Calculated properties

## Ca2CO4 (space group Pnma, No. 62)
PBEsol results
unit cell volume: 336.7 Å³
number of formula units Z: 4

## W4Mo (space group I4/m, No. 87)
r2SCAN results
unit-cell volume: 158.5 Å³
number of formula units Z: 2
volume per atom: 15.85 Å³

## Ga3Al5As4Sb4 (space group R3m, No. 160)
PET-OMAD-S (machine-learned potential) results
cell volume V (hexagonal axes): 1240 Å³
number of atoms in the cell: 48

## MnFeSi (space group Cm, No. 8)
SevenNet-l3i5 (machine-learned potential) results
volume of the unit cell: 131.1 Å³
number of formula units Z: 4

## Ti3C2 (space group P-3m1, No. 164)
PET-MAD-S 1.6 (machine-learned potential) results
unit cell volume (Z = 1): 60.90 Å³

## Ti4HfRu (space group P4/mmm, No. 123)
PBEsol results
volume of the conventional unit cell: 99.48 Å³
number of atoms in the cell: 6

## NbNi (space group P4/mmm, No. 123)
PBEsol results
unit cell volume (Z = 1): 27.50 Å³

## LiFeP (space group P4/nmm)
LDA results
unit cell volume (Z = 2): 75.41 Å³

## Ba2Ag3In4Al (space group P-4m2, No. 115)
r2SCAN results
unit cell volume: 267.8 Å³
number of formula units Z: 1

## Fr2NaTl3Cl6 (space group Amm2, No. 38)
PBEsol results
unit cell volume: 863.8 Å³
number of formula units Z: 2
volume per atom: 35.99 Å³

## Sc6As2PSb3 (space group C2/m, No. 12)
PBEsol results
unit cell volume: 520.2 Å³
number of atoms in the cell: 24
volume per atom: 21.68 Å³

## Au2InZn3 (space group P-4m2, No. 115)
HSE06 results
unit cell volume (6 atoms): 120.1 Å³

## Al2NP (space group P-3m1)
r2SCAN results
volume of the unit cell: 46.35 Å³
number of atoms in the cell: 4

## C40H18F10O8 (space group P-1, No. 2)
r2SCAN+rVV10 results
conventional cell volume (76 atoms): 795.7 Å³
volume per atom: 10.47 Å³

## WTiCN (space group P-3m1, No. 164)
PBEsol results
cell volume V (Z = 2): 80.90 Å³
volume per atom: 10.11 Å³

## α-Zr (space group P63/mmc)
HSE06+D3 results
unit cell volume: 44.28 Å³
number of atoms in the cell: 2

## Ir2CoAl4 (space group P4/mmm)
MACE-MPA-0 (machine-learned potential) results
unit cell volume (7 atoms): 102.0 Å³

## HgO (space group P3_221, No. 154)
PET-OMat-S+D3(BJ) (machine-learned potential) results
unit cell volume: 101.1 Å³
number of formula units Z: 3
volume per atom: 16.85 Å³

## SrFe4Al8 (space group I4/mmm)
r2SCAN results
volume of the conventional unit cell (26 atoms): 399.1 Å³
volume per atom: 15.35 Å³

## NH4Cl (space group P-43m, No. 215)
r2SCAN results
volume of the unit cell: 56.21 Å³
number of formula units Z: 1
volume per atom: 9.369 Å³

## α-SnO (space group P4/nmm)
LDA results
cell volume: 67.83 Å³
number of formula units Z: 2

## CdI2-type TiTe2
HSE06+D3(BJ) results
cell volume: 73.34 Å³
number of formula units Z: 1
volume per atom: 24.45 Å³

## Pb2MgSbP (space group Cmc2_1, No. 36)
PET-OMat-S (machine-learned potential) results
unit cell volume (Z = 4): 584.7 Å³
volume per atom: 29.23 Å³

## NbP (space group P-6m2, No. 187)
revPBE results
volume of the conventional unit cell (2 atoms): 32.50 Å³